SevenNet-l3i5 (machine-learned potential) run on MgSn3S4 in R-3m finished: conventional cell volume (hexagonal axes) = 555.3 Å³, number of atoms in the cell = 24, volume per atom = 23.14 Å³
r²SCAN run on LuCuGaO4 in R3m finished: conventional cell volume (hexagonal axes) = 248.6 Å³, number of formula units Z = 3
PBEsol run on TiNi2Sn in Fm-3m finished: conventional cell volume (Z = 4) = 220.3 Å³
PBEsol run on CrB-type NiB finished: conventional cell volume = 62.72 Å³, number of atoms in the cell = 8, volume per atom = 7.840 Å³
r²SCAN run on Mo8Si15 in C2/m finished: conventional cell volume (Z = 2) = 618.7 Å³
r²SCAN run on Fe4Co2SiGe in P-4m2 finished: conventional cell volume = 89.32 Å³, number of formula units Z = 1
PBEsol run on Cd2Sn2S3Se in R3m finished: conventional cell volume (hexagonal axes) = 534.5 Å³, number of formula units Z = 3
PET-OMAD-S (machine-learned potential) run on BaSnS2 in P21/m finished: conventional cell volume = 227.5 Å³, number of formula units Z = 2, volume per atom = 28.43 Å³
PBE run on CuPt-ordered InGaP2 in R3m finished: conventional cell volume (hexagonal axes) = 283.5 Å³, number of atoms in the cell = 12
r²SCAN run on Ba2PuTaO6 in Fm-3m finished: conventional cell volume (40 atoms) = 634.4 Å³
PBEsol run on TlCuSe in P63/mmc finished: conventional cell volume = 136.8 Å³, number of formula units Z = 2
EAM (force field) run on Ni2CuAl3 in P2/m finished: conventional cell volume (6 atoms) = 81.10 Å³
rev-vdW-DF2 run on C2HgN2 in I-42d (remark: doubtful: it relaxed to a cell whose proportions differ from the given one's by over 8%) finished: conventional cell volume (Z = 8) = 852.9 Å³
SevenNet-0 (machine-learned potential) run on Cr3Si-type Ti3Hg finished: conventional cell volume = 140.1 Å³, number of atoms in the cell = 8
MS-B86bl run on Sc4GeTe3 in Pm-3m finished: conventional cell volume (Z = 1) = 195.4 Å³, volume per atom = 24.43 Å³
r²SCAN+U run on BiCu4Ti2TaO12 in P1 finished: conventional cell volume = 215.0 Å³, number of atoms in the cell = 20, volume per atom = 10.75 Å³
r²SCAN run on V2Pd8Ga in C2/m finished: conventional cell volume (Z = 2) = 322.3 Å³
vdW-DF-cx run on HfTaSe4 in C2/m finished: conventional cell volume = 271.2 Å³, number of formula units Z = 2, volume per atom = 22.60 Å³
LDA run on Pb4SnS5 in Immm finished: conventional cell volume = 493.1 Å³, number of formula units Z = 2
PET-OMat-S (machine-learned potential) run on LaBi4AgS8 in R3m finished: conventional cell volume (hexagonal axes) = 1239 Å³, number of formula units Z = 3
r²SCAN run on kesterite Cu2ZnSnSe4 in I-4 finished: conventional cell volume = 369.8 Å³, number of formula units Z = 2
r²SCAN run on V12Si3As in Pmmm finished: conventional cell volume = 205.8 Å³, number of atoms in the cell = 16
r²SCAN run on Li4Sr3Ge2N6 in C2/m finished: conventional cell volume = 387.0 Å³, number of atoms in the cell = 30
HSE06+D3(BJ) run on GaAl2B5N8 in P3m1 finished: conventional cell volume (16 atoms) = 169.1 Å³
SevenNet-l3i5 (machine-learned potential) run on fluorite-type SiO2 in Fm-3m finished: conventional cell volume = 96.23 Å³, number of formula units Z = 4, volume per atom = 8.019 Å³
PBE run on Si4SnGe3 in P-43m finished: conventional cell volume = 187.2 Å³, number of atoms in the cell = 8
HSE06 run on Ba2CoLiN in P4/mmm finished: conventional cell volume = 119.9 Å³, number of formula units Z = 1
EAM (force field) run on Pt2Ni3Cu in P4/mmm finished: conventional cell volume (Z = 1) = 72.66 Å³
LDA run on RhNi2Mg3 in P4/mmm finished: conventional cell volume (Z = 1) = 81.04 Å³
GFN1-xTB (tight binding) run on AlB3As4 in Imm2 (remark: doubtful: it relaxed to a cell whose proportions differ from the given one's by over 8%) finished: conventional cell volume = 266.5 Å³, number of atoms in the cell = 16, volume per atom = 16.66 Å³
rev-vdW-DF2 run on MgO in Fm-3m finished: conventional cell volume (8 atoms) = 75.24 Å³, volume per atom = 9.405 Å³
LDA run on Na6Si3OS8 in P21/c finished: conventional cell volume = 1473 Å³, number of atoms in the cell = 72